Simulation summary

Q: What does r2SCAN+rVV10 give for C₁₂H₉Cl₃INO (P1̄)?
A: The hull distance is 273 meV atom⁻¹, the cohesive energy (E_coh) is 4.81 eV atom⁻¹, the ρ is 1.98 g/cm³ and the E_form (SOC) is -0.122 eV atom⁻¹.